| Crystal | Method | Remark | Vibrational entropy at 300 K [k_B per atom] | Zero-point energy [meV/atom] |
|---|---|---|---|---|
| a-Si21Ge15Te56Se8 | r2SCAN+rVV10 | a learned potential made the glass | 5.05 | 28.3 |
| amorphous 75.8ZrO2–24.2Al2O3 (mol%) | r2SCAN+rVV10 | a learned potential made the glass | 2.00 | 76.4 |
| amorphous Si65Ba35 oxynitride with 55% N | r2SCAN+rVV10 | a learned potential made the glass | 2.16 | 88.3 |
| amorphous 29.9B2O3–40.3SiO2–29.9ZrO2 (mol%) | r2SCAN+rVV10 | a learned potential made the glass | 1.78 | 106 |
| amorphous 39.5HfO2–18.5Y2O3–33.1ZrO2–8.9Al2O3 (mol%) | r2SCAN+rVV10 | a learned potential made the glass | 2.35 | 68.2 |
| a-Ge24Se65Te11 | r2SCAN+rVV10 | a learned potential made the glass | 5.02 | 26.9 |
| a-Ge26Sb17Se57 | r2SCAN+rVV10 | a learned potential made the glass | 5.06 | 25.0 |
| a-C61B24N15 (ρ = 3.048 g/cm³) | r2SCAN+rVV10 | a learned potential made the glass; the glass is under strong stress | 0.542 | 160 |
| amorphous 73.4SiO2–10.7Al2O3–7.7P2O5–8.3MgO (mol%) | r2SCAN+rVV10 | a learned potential made the glass | 1.74 | 102 |
| amorphous 67.4SiO2–22.1CaO–10.5La2O3 (mol%) | r2SCAN+rVV10 | a learned potential made the glass | 2.10 | 87.4 |
| a-Al0.54Ca0.3Si0.16O0.745N0.457 | r2SCAN+rVV10 | a learned potential made the glass | 1.82 | 86.2 |
| amorphous 42.1SiO2–18.4Al2O3–13.2B2O3–26.3ZnO (mol%) | r2SCAN+rVV10 | a learned potential made the glass | 1.85 | 98.5 |